Computed values

Calculations on Ag₃BO₃ (R3̄c) with DFT (r2SCAN) yield a modulus of rigidity (G) of 11.4 GPa, an elastic modulus (E) of 32.6 GPa, a lateral contraction ratio ν of 0.43, a volumetric mass density of 6.66 g cm⁻³, a hydrostatic bulk modulus of 53.1 GPa and a universal anisotropy index A^U of 8.9.
Calculations on chalcopyrite InAlAs2 (I-42d) with DFT (r2SCAN) yield a modulus of rigidity (G) of 36 GPa and an elastic modulus (E) of 92 GPa.
With DFT (r2SCAN), we obtain for HfTa₂B₄ (Immm) a modulus of rigidity (G) of 237 GPa, an elastic modulus (E) of 556 GPa, a lateral contraction ratio ν of 0.17, a volumetric mass density of 13 g cm⁻³, a hydrostatic bulk modulus of 284 GPa and a universal anisotropy index A^U of 0.12.
Calculations on (H3O)CdCl2F (P-3m1) with r2SCAN+rVV10 yield a modulus of rigidity (G) of 10 GPa and an elastic modulus (E) of 27 GPa.
Calculations on ErIrGa (Pnma) with DFT (r2SCAN) yield a modulus of rigidity (G) of 37.6 GPa, an elastic modulus (E) of 103 GPa, a lateral contraction ratio ν of 0.38, a volumetric mass density of 12.9 g cm⁻³, a hydrostatic bulk modulus of 139 GPa and a universal anisotropy index A^U of 1.0.
Calculations on Mn₂B₃ (Cmcm) with DFT (r2SCAN) yield a modulus of rigidity (G) of 161 GPa, an elastic modulus (E) of 367 GPa, a lateral contraction ratio ν of 0.14, a volumetric mass density of 5.79 g cm⁻³, a hydrostatic bulk modulus of 162 GPa and a universal anisotropy index A^U of 0.36.
Calculations on Cu₂FeO₄ (Imma) with r2SCAN+U yield a modulus of rigidity (G) of 65 GPa and an elastic modulus (E) of 173 GPa.
Calculations on GeIrSe (P21) with DFT (r2SCAN) yield a modulus of rigidity (G) of 92.8 GPa, an elastic modulus (E) of 230 GPa, a lateral contraction ratio ν of 0.24, a volumetric mass density of 10.5 g cm⁻³, a hydrostatic bulk modulus of 147 GPa and a universal anisotropy index A^U of 0.33.
Calculations on GdScGeH (I4/mmm) with DFT (r2SCAN) yield a modulus of rigidity (G) of 58.7 GPa, an elastic modulus (E) of 141 GPa, a lateral contraction ratio ν of 0.20, a volumetric mass density of 6.42 g cm⁻³, a hydrostatic bulk modulus of 77.6 GPa and a universal anisotropy index A^U of 0.13.
Calculations on YCuSc₄S₈ (R3m) with DFT (r2SCAN) yield a modulus of rigidity (G) of 27.6 GPa, an elastic modulus (E) of 73.8 GPa, a lateral contraction ratio ν of 0.34, a volumetric mass density of 3.20 g cm⁻³, a hydrostatic bulk modulus of 74.9 GPa and a universal anisotropy index A^U of 0.31.
With DFT (r2SCAN), we obtain for PbRhTeO₆ (P3̄1c) a modulus of rigidity (G) of 45.3 GPa, an elastic modulus (E) of 117 GPa, a lateral contraction ratio ν of 0.30, a volumetric mass density of 6.98 g cm⁻³, a hydrostatic bulk modulus of 82.9 GPa and a universal anisotropy index A^U of 1.1.
Calculations on Al4Cr2O9 (P-3c1) with r2SCAN+U yield a modulus of rigidity (G) of 153 GPa, an elastic modulus (E) of 380 GPa, a lateral contraction ratio ν of 0.25, a volumetric mass density of 4.42 g cm⁻³, a hydrostatic bulk modulus of 249 GPa and a universal anisotropy index A^U of 0.02.
With DFT (r2SCAN), we obtain for Sc₂Mg₂Ru (I4/mmm) a modulus of rigidity (G) of 38.2 GPa, an elastic modulus (E) of 95.8 GPa, a lateral contraction ratio ν of 0.25, a volumetric mass density of 3.86 g cm⁻³, a hydrostatic bulk modulus of 59.4 GPa and a universal anisotropy index A^U of 2.1.
Calculations on SrNi₆Ge₄ (P6̄m2) with DFT (r2SCAN) yield a modulus of rigidity (G) of 56.2 GPa, an elastic modulus (E) of 149 GPa, a lateral contraction ratio ν of 0.33, a volumetric mass density of 7.92 g cm⁻³, a hydrostatic bulk modulus of 144 GPa and a universal anisotropy index A^U of 0.03.
With DFT (r2SCAN), we obtain for CoRuIr₆ (P4/mmm) a modulus of rigidity (G) of 220 GPa, an elastic modulus (E) of 543 GPa, a lateral contraction ratio ν of 0.24, a volumetric mass density of 19.8 g cm⁻³, a hydrostatic bulk modulus of 343 GPa and a universal anisotropy index A^U of 0.25.
Calculations on ScTa₃C₄ (Cmmm) with DFT (r2SCAN) yield a modulus of rigidity (G) of 222 GPa, an elastic modulus (E) of 533 GPa, a lateral contraction ratio ν of 0.20, a volumetric mass density of 11.7 g cm⁻³, a hydrostatic bulk modulus of 296 GPa and a universal anisotropy index A^U of 0.09.